First-principles data

With r2SCAN+D3(BJ), we obtain for carbon tetrabromide (C2/c) a volume of 29.8 Å3/atom.

Calculations on TbIrGe (Pnma) with DFT (r2SCAN) yield a 5d-projected electron count per Tb site in the occupied bands of 2.2, an occupied Tb 5d band centre relative to EF of -2.75 eV, a 5d-projected electron count per Ir site in the occupied bands of 8.0, an occupied Ir 5d band centre relative to EF of -2.88 eV, a 4s-projected electron count per Ge site in the occupied bands of 1.3 and an occupied Ge 4s band centre relative to EF of -9.43 eV.

With SevenNet-0 (machine-learned potential), we obtain for Cd₂CuInSe₄ (Cm) (+2% biaxial strain in the (010) plane) a min. optical phonon freq. at Γ (imag. as negative) of 34.92 cm⁻¹.

With DFT (r2SCAN), we obtain for InO₄Os (P2₁/c) a formation energy per atom of -1.42 eV per atom.